Calculated properties

| compound | symmetry | system | functional | remark | result |
|---|---|---|---|---|---|
| MgZnO2 | Pmc21 | interstitial Zn, in the growth that favours it most | r2SCAN with HSE06 band edges | further charges may be stable | defect formation energy of the +2 charge state for EF at the valence band edge -2.47 eV; defect formation energy of the 0 charge state for EF at the valence band edge 4.59 eV |
| Zn2Si2AsP3 | C2, #5 | Cr on the Zn site (Cr(Zn)), growth conditions giving the lowest defect formation energy | r2SCAN with HSE06 band edges | - | defect formation energy of the +2 charge state for EF at the valence band edge 0.57 eV; defect formation energy of the +1 charge state for EF at the valence band edge 0.50 eV; defect formation energy of the 0 charge state for EF at the valence band edge 1.04 eV; defect formation energy of the -1 charge state for EF at the valence band edge 2.43 eV |
| chalcostibite copper antimony disulphide | Pnma, #62 | Cu vacancy defect (Vac(Cu)), growth conditions giving the lowest defect formation energy | r2SCAN+rVV10 with HSE06 band edges | further charges may be stable | defect formation energy of the -1 charge state for EF at the valence band edge 0.99 eV |
| orthorhombic lutetium molybdate | - | Mo interstitial (Mo(i)), growth conditions giving the lowest defect formation energy | r2SCAN with HSE06 band edges | - | defect formation energy of the +6 charge state for EF at the valence band edge -9.20 eV; defect formation energy of the +5 charge state for EF at the valence band edge -9.22 eV; defect formation energy of the +2 charge state for EF at the valence band edge -3.26 eV; defect formation energy of the +1 charge state for EF at the valence band edge 0.34 eV; defect formation energy of the 0 charge state for EF at the valence band edge 5.10 eV |
| Y2BaK7B15O30 | R32, #155 | Be on the B site (Be(B)), defect on 9d at 0.75, 0, 0, under the growth conditions where it forms most easily | r2SCAN with HSE06 band edges | further charges may be stable | defect formation energy of the 0 charge state for EF at the valence band edge 1.26 eV; defect formation energy of the -1 charge state for EF at the valence band edge 3.69 eV |
| ferroelectric lithium metaniobate | R3c, #161 | F on the O site (F(O)), growth conditions giving the lowest defect formation energy | r2SCAN with HSE06 band edges | further charges may be stable | defect formation energy of the +1 charge state for EF at the valence band edge -3.38 eV |
| TlSbP2S6 | P21, #4 | S vacancy defect (Vac(S)), lattice site 2a (0.09 0.7 0.23), growth environment most favourable for its incorporation | r2SCAN+rVV10 with HSE06 band edges | - | defect formation energy of the +2 charge state for EF at the valence band edge -0.56 eV; defect formation energy of the +1 charge state for EF at the valence band edge 0.07 eV; defect formation energy of the 0 charge state for EF at the valence band edge 0.73 eV; defect formation energy of the -1 charge state for EF at the valence band edge 2.84 eV; defect formation energy of the -2 charge state for EF at the valence band edge 5.00 eV |
| SnGa4O7 | Pmn21, #31 | Sn-on-Ga antisite defect (Sn(Ga)), 4b site (0.24, 0.68, 0.02), under growth conditions most favorable to the defect | r2SCAN with HSE06 band edges | - | defect formation energy of the 0 charge state for EF at the valence band edge 1.64 eV; defect formation energy of the -1 charge state for EF at the valence band edge 4.01 eV |
| ordered MoSe1.5S0.5 | P3m1, #156 | S-on-Mo antisite defect (S(Mo)), lattice site 1a (0 0 0), growth environment most favourable for its incorporation | r2SCAN+rVV10 with HSE06 band edges | further charges may be stable | defect formation energy of the +1 charge state for EF at the valence band edge 3.84 eV; defect formation energy of the 0 charge state for EF at the valence band edge 3.60 eV; defect formation energy of the -1 charge state for EF at the valence band edge 4.31 eV; defect formation energy of the -2 charge state for EF at the valence band edge 5.60 eV |
| CuGa2AsSe2 | I-4m2 | V on Cu's site, in the growth that favours it most | r2SCAN with HSE06 band edges | further charges may be stable | defect formation energy of the +2 charge state for EF at the valence band edge 0.49 eV; defect formation energy of the +1 charge state for EF at the valence band edge 0.68 eV |
| Mg3ZnO4 | P4/mmm | interstitial Mg, in the growth that favours it most | r2SCAN with HSE06 band edges | further charges may be stable | defect formation energy of the +2 charge state for EF at the valence band edge 2.01 eV |
| δ′-strontium metasilicate | P21/c, #14 | Li on the Sr site (Li(Sr)), 4e (0.22, 0.1, 0.13), under optimal growth conditions for forming this defect | r2SCAN with HSE06 band edges | further charges may be stable | defect formation energy of the +1 charge state for EF at the valence band edge 2.36 eV; defect formation energy of the 0 charge state for EF at the valence band edge 1.93 eV; defect formation energy of the -1 charge state for EF at the valence band edge 3.52 eV |
| Ba3Hf2O7 | I4/mmm | K on Ba's site, site 4e at 0 0 0.19, in the growth that favours it most | r2SCAN with HSE06 band edges | - | defect formation energy of the 0 charge state for EF at the valence band edge 1.08 eV; defect formation energy of the -1 charge state for EF at the valence band edge 1.87 eV |
| ZnO | F-43m | interstitial Li, in the growth that favours it most | r2SCAN with HSE06 band edges | - | defect formation energy of the +1 charge state for EF at the valence band edge -1.66 eV; defect formation energy of the 0 charge state for EF at the valence band edge 0.71 eV |
| ordered Sr0.25Ca0.75O | Pm-3m, #221 | interstitial H (H(i)), growth conditions giving the lowest defect formation energy | r2SCAN with HSE06 band edges | - | defect formation energy of the +1 charge state for EF at the valence band edge -0.97 eV; defect formation energy of the -1 charge state for EF at the valence band edge 5.71 eV |
| 21R-carborundum | - | P on the C site (P(C)), lattice site 3a (0 0 0.13), growth environment most favourable for its incorporation | r2SCAN with HSE06 band edges | - | defect formation energy of the +1 charge state for EF at the valence band edge 0.04 eV; defect formation energy of the 0 charge state for EF at the valence band edge 2.71 eV |